First-principles data

Q: What does r²SCAN give for Rb5AuI4 (rubidium gold iodide) in I4/mmm (+0.5% isotropic strain within the (001) plane)?
A: The (001) out-of-plane strain is -0.093 %.